Computed values

Task: estimate the r²SCAN result for rhombohedral Mg₃N₂ (R3̄c).
Answer: ρ 2.80 g/cm3, energy above the convex hull of competing phases 56 meV atom⁻¹ and cohesive energy 3.81 eV atom⁻¹
As measured, Mg3N2 (Ia-3) has a cohesive energy of 439.58 kcal/mol, or 3.8124 eV per atom (0 K). As measured, Mg3N2 (cubic, Ia-3) has a density of 2.71 g/cm³ (298 K).

Task: estimate the SevenNet-l3i5 (machine-learned potential) result for rhombohedral RbSe₃Cl (R3m) (remark: doubtful: it relaxed to a cell whose proportions differ from the given one's by over 8%; without LO-TO splitting).
Answer: ω_max(Γ) 298 1/cm

Task: estimate the r²SCAN result for FeB-type HfB.
Answer: photon-energy span of the hyperbolic band 0.00 eV, metric chroma (C*) 1, perceptual lightness L* 71, a* (CIE 1976 L*a*b*) 0.00, CIE b* 1 and smallest principal plasma frequency ħω_p 3.87 eV

Task: estimate the Boltzmann equation in PET-OMAD, on a structure that the potential relaxed and DFT didn't result for TlInGa2O6 (P-3m1) (temperature: 300).
Answer: coherence fraction κC/κL at 300 K (MLIP, BTE) 3 %, four-phonon scattering rate normalized to the total rate for heat-carrying phonons at 300 K (BTE with MLP force constants) 5 % and Λ50 at 300 K (phonon BTE, MLIP) 40.6 nm

Q: What does r2SCAN+rVV10 give for tetragonal Y₂Tl₅O₂ (I4/mmm)?
A: The ρ is 9.92 g/cm3, the energy above the convex hull of competing phases is 45 meV atom⁻¹, the cohesive energy is 4.41 eV atom⁻¹ and the density of states at the Fermi level is 0.38 per eV per atom.

Q: What does HSE06 give for NaRhCd3 (P-3m1)?
A: The calculated band-gap energy is 0.00 eV.

Q: What does PET-OMAD-S (machine-learned potential) give for tetragonal Co₂HfSi₂ (I4/mmm) (remark: without LO-TO splitting)?
A: The ω_max(Γ) is 528 1/cm.

Task: estimate the r2SCAN+U result for tetragonal Be₂Fe(PO₄)₂ (P4̄).
Answer: ρ 3.04 g/cm3 and energy above the convex hull of competing phases 68 meV atom⁻¹

Q: What does HSEsol give for Tl2GeS3 (P-1)?
A: The calculated minimum direct band gap is 2.42 eV, the ρ is 6.04 g/cm3 and the energy above the convex hull of competing phases is -4 meV atom⁻¹.
In experiments on Tl2GeS3 (P-1), the density is 5.83 g/cm³ (triclinic, directly measured density).

Task: estimate the PBEsol result for Ru2GeTa (P4/mmm).
Answer: atomic volume 14.5 Å3/atom

Q: What does r2SCAN, for one domain at 0 K give for hexagonal La₃CuSnS₇ (P6₃)?
A: The absolute c-axis piezoelectric strain coefficient d33 is 66.0 pC/N.

Task: estimate the HSEsol result for monoclinic LaCuSe₂ (P2₁/c).
Answer: calculated minimum direct band gap 1.71 eV, ρ 6.62 g/cm3 and energy above the convex hull of competing phases -33 meV atom⁻¹
As measured, it has a density of 6.65 g/cm³ (monoclinic, X-ray).

Task: estimate the r²SCAN result for RbScCl3 (Pnma).
Answer: ρ 2.90 g/cm3, cohesive energy 3.94 eV atom⁻¹ and density of states at the Fermi level 0.11 per eV per atom

Task: estimate the r²SCAN result for OsRhGeP7 (P1).
Answer: ρ 6.06 g/cm3 and cohesive energy 4.56 eV atom⁻¹

Task: estimate the PET-MAD-S 1.6 (machine-learned potential) result for rock salt NaBr ((110) in-plane biaxial strain of -1.5%, no out-of-plane cell relaxation).
Answer: ΔE vs. the undeformed cell 2.046 meV atom⁻¹ and average in-plane stress (tensile positive) -0.852 GPa

Q: What does DD-r2SCANH with spin-orbit coupling give for trigonal LiYZnN₂ (P3m1)?
A: The calculated band-gap energy is 3.22 eV.